DFT results

formula  symmetry  case  functional  shear strain γ at the maximum of the stress–strain curve [%]
Ni₃B₂  P4/mbm  plane: (0 0 1), along: 1 0 0  r2SCAN  12